Simulation summary

ScMg4 intermetallic (I4/mmm)
functional: r²SCAN
CIE 1976 lightness: 88
a* (CIELAB colour): 0.00
b* value: -2
C*ab: 2

CsPo2O6 (Fd-3m)
functional: r²SCAN
opaque-surface solar absorptance α_sol: 74 %
daylight transmission at 10 nm thickness: 87 %
average imaginary part of the interband relative permittivity (800–2500 nm): 9.8

ScCuAlSn (Pmmm)
functional: r²SCAN
formation enthalpy: -0.36 eV per atom

stannite copper manganese tin selenide(001) surface, top layer half a plane of Cu, then 2 Se, pattern: 1 of 2 that end so, from the bulk band edges
functional: r²SCAN
surface EA: 4.77 eV

Y2CuGe4O12 (P-1)
functional: r2SCAN and HSE06
highest longitudinal-optic (LO) polar mode frequency: 908 cm-1

Na6ZnS4 (sodium zinc sulfide) (P63mc)
functional: r²SCAN
electric field gradient (EFG) Vzz at zinc nuclei: 0.32 ×10²¹ V/m²
Zn-site field-gradient asymmetry parameter: 0.00
magnitude of the Zn quadrupole coupling constant: 0.951 MHz
highest-frequency Zn NQR line: 0.285 MHz

Sr2ScO3Cl (P4/nmm)
functional: r²SCAN
static k value: 25.8

Mg2ZnO3 (magnesium zinc oxide) (P-3m1)
functional: AFQMC on cohesion (with the RPA's size correction)
AFQMC atomization energy per atom: 4.66 eV per atom
relative correlation contribution to the cohesive energy: 33 %

Zr0.6Si0.27Sr0.13O1.87 glass
functional: r2SCAN+rVV10
remark: a learned potential made the glass
density ρ: 4.54 g/cm^3

CsRbS (cesium rubidium sulfide) (F-43m)
functional: vdW-DF-cx
calculated minimum direct band gap: 2.59 eV

Mg8Rh2Cu (C2/m)
functional: r²SCAN
ratio of absorption cross-section to particle volume for a small sphere suspended in water at wavelengths of 400 to 700 nm: 18 μm²/μm³
ratio of absorption cross-section to particle volume for a small sphere suspended in water at wavelengths of 700 to 1350 nm: 4.7 μm²/μm³

Sr2CoN2 (I4/mmm), at 300 K
functional: r²SCAN
phononic part of the thermal conductivity for heat flow along the crystallographic a axis: 6.7 W m-1 K-1
lattice thermal conductivity along the b axis: 6.7 W m-1 K-1
c-axis lattice thermal conductivity: 9.8 W m-1 K-1

ZrSiC2 (P3m1), +2.4% (0001) biaxial strain, out-of-plane dimension fixed
functional: r2SCAN0
calculated lowest direct bandgap: 2.427 eV

Mg2TeI2 (R-3m)
functional: r2SCAN+rVV10 shifted to the HSE06 gap
static refractive index n(0): 2.31
clamped-ion dielectric permittivity ε(∞): 5.32
refractive index n (λ = 589 nm): 2.43
long-wavelength Δn: 0.056
birefringence (λ = 589 nm): 0.086
photon energy hν at the 1 per micron onset of direct absorption: 3.16 eV

Pb9TiO11 (lead titanium oxide) (P4)
functional: r2SCAN+rVV10
ΔE(VB1–VB2): 0.23 eV

Ca2YZn3 intermetallic (P4/mmm)
functional: r²SCAN
remark: metallic, and in good metals electrons carry most of the heat
electronic contribution to the thermal conductivity at 300 K (Wiedemann–Franz law): 27 W m-1 K-1
Pugh's ratio B/G: 1.56
speed of sound (longitudinal): 4.39 km/s
S-wave velocity VS: 2.58 km/s
vm: 2.86 km/s
Debye temperature: 296 K
minimum lattice thermal conductivity κ_min: 0.64 W m-1 K-1

Mg9In2Al intermetallic (P4/mmm), Cd-for-Mg substitution (CdMg) (site 1 of 4), substituted fraction x = 1/36
functional: r²SCAN
density of states within about 0.4 eV of the Fermi energy: 0.372 states/eV per atom

TlNiIrCl6 (thallium nickel iridium chloride) (P312)
functional: r2SCAN+U+rVV10
maximum spin moment within an atomic sphere: 1.67 Bohr magnetons

Pd3PtGa4 intermetallic (R3)
functional: r²SCAN
stiffness matrix element C11: 235 GPa
stiffness matrix element C12: 116 GPa
stiffness matrix element C13: 118 GPa
stiffness matrix element C33: 244 GPa
stiffness matrix element C44: 61.2 GPa
stiffness matrix element C14: 2.0 GPa

ordered ScIn0.8Al0.2 (P4/mmm)
functional: r²SCAN
resistivity × MFP, worst axis: 27.1 ×10⁻¹⁶ Ω m²

AgCd2AlSe4 (silver cadmium aluminum selenide) (P1), P1-type order, 54% pairs of dissimilar atoms
functional: AM05
remark: doubtful: it includes the strain energy of another functional's geometry
energy per atom referenced to the Cm atomic arrangement: 14.36 meV per atom

Li2BaPa2O7 (lithium barium protactinium oxide) (I4/mmm)
functional: r²SCAN
magnitude of the Ba quadrupole coupling constant: 11.3 MHz
highest-frequency Ba NQR line: 5.64 MHz
electric field gradient (EFG) Vzz at protactinium nuclei: 4.27 ×10²¹ V/m²
Pa-site field-gradient asymmetry parameter: 0.00

FeNi0.5Pd0.5 (P4/mmm), random solid solution
functional: r²SCAN
formation enthalpy: -0.09 eV per atom

CoSc7Cl12 (cobalt scandium chloride) (R-3), (31-42) face, top layer Sc, then CoSc5Cl12
functional: r²SCAN
calculated electronic band gap of the surface: 0.00 eV

Mg6CdZnO8 (magnesium cadmium zinc oxide) (P4/mmm)
functional: r²SCAN
magnesium phonon band centre: 311 cm-1
cadmium phonon band centre: 176 cm-1
zinc phonon band centre: 190 cm-1
oxygen phonon band centre: 408 cm-1

Na2Mn2USe6 (sodium manganese uranium selenide) (C2/m)
functional: r2SCAN+rVV10
Mn spin moment magnitude (with SOC): 4.12 Bohr magnetons
U spin moment magnitude (with SOC): 1.44 Bohr magnetons
total spin moment (SOC included): 9.94 μB per formula unit

AsSe2 (C2/m), freestanding sheet, number of layers: 1
functional: r2SCAN+D3(BJ)
cleavage energy Ecl: 0.35 J/m2

PbLa2TiO6 (lead lanthanum titanium oxide) (R-3)
functional: r²SCAN
wavenumber of the lowest-lying optical phonon at the Brillouin zone centre (negative if imaginary): 72.86 cm-1

CsNiRuBr6 (cesium nickel ruthenium bromide) (P312)
functional: r2SCAN+U+rVV10
electron mass m* in the basal (ab) plane: 15 m₀

Sc2GeO5 (C2/c)
functional: r2SCAN shifted to the HSE06 gap
static refractive index n(0): 1.85
clamped-ion dielectric permittivity ε(∞): 3.42
refractive index n (λ = 589 nm): 1.88
long-wavelength Δn: 0.020
birefringence (λ = 589 nm): 0.020
Vd: 45

Sr2LaIn3 intermetallic (Cmmm)
functional: r²SCAN
electric field gradient (EFG) Vzz at lanthanum nuclei: -1.47 ×10²¹ V/m²
La-site field-gradient asymmetry parameter: 0.05
magnitude of the La quadrupole coupling constant: 7.34 MHz
highest-frequency La NQR line: 1.57 MHz

NiAs-type PtSb(10-11) surface, top layer Pt, then Sb
functional: r²SCAN
workfunction: 4.95 eV